r2SCAN+rVV10 gives amorphous Si71H24B5 at 1.995 g/cm³ (remark: a learned potential made the glass; the alloy has partly unmixed; this method failed its lab check; its conductivities tend to be low) an Allen-Feldman thermal conductivity at 600 K of 0.594 W m-1 K-1.
r2SCAN+rVV10 predicts that Bi-Nb-O glass (cation ratio Bi:Nb = 58:42) (remark: a learned potential made the glass; this method failed its lab check; its conductivities tend to be low) has an Allen-Feldman thermal conductivity at 600 K of 0.670 W m-1 K-1.
r2SCAN+rVV10 predicts that Ga-Sn-In-Zn-O glass (cation ratio Ga:Sn:In:Zn = 29:28:22:21) (remark: a learned potential made the glass; this method failed its lab check; its conductivities tend to be low) has an Allen-Feldman thermal conductivity at 100 K of 0.448 W m-1 K-1, an Allen-Feldman thermal conductivity at 150 K of 0.590 W m-1 K-1, an Allen-Feldman thermal conductivity at 200 K of 0.685 W m-1 K-1, an Allen-Feldman thermal conductivity at 250 K of 0.751 W m-1 K-1, an Allen-Feldman thermal conductivity at 400 K of 0.852 W m-1 K-1 and an Allen-Feldman thermal conductivity at 500 K of 0.882 W m-1 K-1.
r2SCAN+rVV10 gives amorphous Si79Ti13Al8 oxide (remark: a learned potential made the glass; this method failed its lab check; its conductivities tend to be low) an Allen-Feldman thermal conductivity at 600 K of 1.10 W m-1 K-1.
r2SCAN+rVV10 gives arsenic-selenium-sulfur glass (13 at.% As, 58 at.% Se and 29 at.% S) (remark: a learned potential made the glass; this method failed its lab check; its conductivities tend to be low) an Allen-Feldman thermal conductivity at 600 K of 0.132 W m-1 K-1.
r2SCAN+rVV10 predicts that Al₂₄Si₁₈.₁O₂₉.₅N₂₈.₄ glass (remark: a learned potential made the glass; this method failed its lab check; its conductivities tend to be low) has an Allen-Feldman thermal conductivity at 600 K of 1.71 W m-1 K-1.
r2SCAN+rVV10 predicts that amorphous Si89Al11 oxynitride with 35% N (remark: a learned potential made the glass; this method failed its lab check; its conductivities tend to be low) has an Allen-Feldman thermal conductivity at 100 K of 0.436 W m-1 K-1, an Allen-Feldman thermal conductivity at 150 K of 0.662 W m-1 K-1, an Allen-Feldman thermal conductivity at 200 K of 0.830 W m-1 K-1, an Allen-Feldman thermal conductivity at 250 K of 0.956 W m-1 K-1, an Allen-Feldman thermal conductivity at 400 K of 1.18 W m-1 K-1 and an Allen-Feldman thermal conductivity at 500 K of 1.26 W m-1 K-1.
r2SCAN+rVV10 gives amorphous Si56Ca44 oxynitride with 18% N (remark: a learned potential made the glass; this method failed its lab check; its conductivities tend to be low) an Allen-Feldman thermal conductivity at 600 K of 1.00 W m-1 K-1.
r2SCAN+rVV10 gives SiC₄ glass (ρ = 3.101 g/cm³) (remark: a learned potential made the glass; the glass is under strong stress; this method failed its lab check; its conductivities tend to be low) an Allen-Feldman thermal conductivity at 100 K of 0.426 W m-1 K-1, an Allen-Feldman thermal conductivity at 150 K of 0.744 W m-1 K-1, an Allen-Feldman thermal conductivity at 200 K of 1.02 W m-1 K-1, an Allen-Feldman thermal conductivity at 250 K of 1.25 W m-1 K-1, an Allen-Feldman thermal conductivity at 400 K of 1.70 W m-1 K-1 and an Allen-Feldman thermal conductivity at 500 K of 1.87 W m-1 K-1.
r2SCAN+rVV10 predicts that Al-La-Ta-O glass (cation ratio Al:La:Ta = 51:33:16) (remark: a learned potential made the glass; this method failed its lab check; its conductivities tend to be low) has an Allen-Feldman thermal conductivity at 100 K of 0.376 W m-1 K-1, an Allen-Feldman thermal conductivity at 150 K of 0.530 W m-1 K-1, an Allen-Feldman thermal conductivity at 200 K of 0.645 W m-1 K-1, an Allen-Feldman thermal conductivity at 250 K of 0.728 W m-1 K-1, an Allen-Feldman thermal conductivity at 400 K of 0.867 W m-1 K-1 and an Allen-Feldman thermal conductivity at 500 K of 0.911 W m-1 K-1.